First-principles data

[HSE06] As2Cd3HgP3Sb3 in No. 4: conventional cell volume = 687.6 Å³, number of formula units Z = 2
[TM] GeI2Sr4Te in No. 10: unit cell volume (Z = 1) = 300.8 Å³, volume per atom = 37.60 Å³
[r2SCAN] O4RuS in No. 63: unit-cell volume = 271.4 Å³, number of formula units Z = 4
[r2SCAN+D4] H6SSi2 in No. 34: unit cell volume = 245.7 Å³, number of atoms in the cell = 18
[vdW-DF2] LaTi3 in P-6m2: unit-cell volume (Z = 1) = 89.58 Å³, volume per atom = 22.39 Å³
[r2SCAN+SOC] LaZr in No. 221: unit-cell volume (Z = 1) = 56.82 Å³
[HSE12s] Mn4Pt3 in No. 146 (remark: not the ground state; doubtful): unit cell volume (hexagonal axes, 21 atoms) = 348.3 Å³
[rVV10+SOC] AsHSr in No. 11: cell volume V (6 atoms) = 135.2 Å³